Within r²SCAN, ScMnCoB$_{2}$ (I$\bar{4}$m2) is found to have a magnetic moment per formula unit of 0.00 μB.